formula  symmetry  functional  remark  result
ordered Cd0.5Zn0.5S  R3m  PET-MAD-S 1.6+D3(BJ) (machine-learned potential)  -  unit cell volume (hexagonal axes) 264.0 Å³; number of atoms in the cell 12
Pd7RhS8  Pm  r²SCAN  -  unit cell volume 277.1 Å³; number of formula units Z 1
MoTaNbC3  P3m1  GGA-PBEsol  -  unit cell volume 64.17 Å³; number of atoms in the cell 6; volume per atom 10.70 Å³
Y2CuAu  Fm-3m  GGA-PBEsol  -  unit cell volume 341.1 Å³; number of formula units Z 4
Pd3Co2AgIn2  R3m  r²SCAN  -  unit cell volume (hexagonal axes) 379.6 Å³; number of formula units Z 3
MgZnWO5  C2/c  r²SCAN  -  unit cell volume (64 atoms) 887.0 Å³; volume per atom 13.86 Å³
Cs2TlTaS4  Cmc21  r2SCAN+rVV10  -  unit cell volume 1063 Å³; number of atoms in the cell 32
InGaSeTe  P-6m2  PBEsol+D3(BJ)  -  unit cell volume 222.3 Å³; number of formula units Z 2
B20-type manganese monogermanide  -  HISS  doubtful  unit cell volume (Z = 4) 137.3 Å³; volume per atom 17.16 Å³
Zn2Cd2SSeTe2  Fmm2  LDA  -  unit cell volume 856.5 Å³; number of formula units Z 4; volume per atom 26.77 Å³
KSrSb  P4/nmm  optB86b-vdW  -  unit cell volume (6 atoms) 255.7 Å³; volume per atom 42.61 Å³
Ge2Sb2Se5  P-3m1  r2SCAN+D4  -  unit cell volume 225.2 Å³; number of atoms in the cell 9
Rb4PtPdC4  P-3m1  GGA-PBEsol  -  unit cell volume (10 atoms) 257.6 Å³
La4O3N  Pm-3m  r²SCAN  -  unit cell volume (Z = 1) 139.3 Å³
AuSbO3  C2/m  r2SCAN+rVV10  -  unit cell volume (Z = 4) 303.8 Å³
Nb5Ga3  I4/mcm  HSEsol  -  unit cell volume (Z = 4) 523.5 Å³
Cs2Mg2CuAgSe4  C2/m  r²SCAN  -  unit cell volume (20 atoms) 594.4 Å³
CaAlAs  I4/mmm  GGA-PBEsol  -  unit cell volume (Z = 4) 251.4 Å³
ordered InP0.75Sb0.25  Amm2  GGA-PBE  -  unit cell volume 461.2 Å³; number of atoms in the cell 16
Ti7MoO8(SO4)8  P1  r²SCAN  -  unit cell volume (Z = 1) 741.4 Å³; volume per atom 13.24 Å³
HgPt2Se3  P-3m1  r²SCAN  -  unit cell volume 258.2 Å³; number of formula units Z 2
BaAg2S2  P-3m1  HSE06  -  unit cell volume 121.2 Å³; number of formula units Z 1; volume per atom 24.23 Å³
MgY3C  Pm-3m  MACE-MPA-0 (machine-learned potential)  -  unit cell volume 122.6 Å³; number of formula units Z 1; volume per atom 24.52 Å³
Y4Sb3Bi  Pm-3m  PET-OMat-S (machine-learned potential)  -  unit cell volume (Z = 1) 242.9 Å³